Q: What does r²SCAN+rVV10 shifted to the HSE06 gap give for Ba₂(C₂HO₄)₂(C₂O₄)·2H₂O (P2₁/c, No. 14)?
A: The photon energy at which the direct absorption coefficient reaches 1 μm⁻¹ is 5.63 eV, the calculated offset of the absorption onset above the band gap is 1.06 eV, the photon energy at which the direct absorption coefficient reaches 10 μm⁻¹ is 6.27 eV, the direct-transition absorption coefficient α(589 nm) is 0.00 per μm and the ideal solar cell efficiency for a 0.5 μm thick absorber with direct absorption only is 0.0 %.

Task: estimate the r2SCAN result for Mg₂InSbO₆ (R3, No. 146).
Answer: largest linear electro-optic coefficient 2.12 pm/V, largest EO figure of merit n³r 15.2 pm/V and largest n³r divided by the dielectric constant along the field 1.27 pm/V

Task: estimate the r2SCAN result for CuAg₃In (P-1, No. 2).
Answer: 5p orbital population per In atom (occupied states) 2.7 and occupied In 5p band center relative to the Fermi level -3.46 eV

Measurements on ZnIn2Te4 (I-4) find a = 6.122, c = 12.24 Å (defect chalcopyrite, 298 K).
Task: estimate the r²SCAN+D4 result for ZnIn₂Te₄ (I-4, No. 82).
Answer: unit cell dimension a 6.175 Å and cell parameter along the c axis 12.382 Å

Q: What does r²SCAN+SOC give for Ni₂Rh (Cmcm, No. 63)?
A: The MAE/V is 1.74 MJ/m³, the anisotropy energy E_ani is 0.13 meV per magnetic atom, the μ₀H_a is 5.0 T, the hardness parameter κ is 1.69, the theoretical maximum energy product is 153 kJ/m³ and the spin-only magnetisation is 0.88 T.

Q: What does HSE06+SOC give for CB electrons in Ba₃MoO₆ (C2/m, No. 12)?
A: The Seebeck coefficient S at T = 300 K and doping concentration 1e+18 cm⁻³ is -499 uV/K, the Seebeck coefficient S at T = 300 K and doping concentration 1e+19 cm⁻³ is -305 uV/K, the Seebeck coefficient S at T = 300 K and doping concentration 1e+20 cm⁻³ is -149 uV/K and the Seebeck coefficient S at T = 300 K and doping concentration 1e+21 cm⁻³ is -62 uV/K.

Task: estimate the r2SCAN result for Ba₂Pd₅Ga₄ (Fmmm, No. 69).
Answer: incompressibility 78 GPa

Task: estimate the r²SCAN+SOC result for hole carriers in RuPSe (P2₁/c, No. 14) (remark: The undoped crystal's own electrons and holes change the coefficient by 10 μV/K or more up to 10¹⁹ per cm³ at 600 K and up to 10²⁰ at 900 K, and the second set's often at heavier doping and lower temperature too. Those values hang on the gap, and on giving electrons and holes the same relaxation time. r2SCAN usually makes a gap too narrow. HSE06 gives these bands a gap of 0.81 eV).
Answer: largest ratio of power factor to scattering time at 300 K 4.9 ×10¹⁰ W/(m K² s), largest ratio of power factor to scattering time at 600 K 16 ×10¹⁰ W/(m K² s) and largest ratio of power factor to scattering time at 900 K 32 ×10¹⁰ W/(m K² s)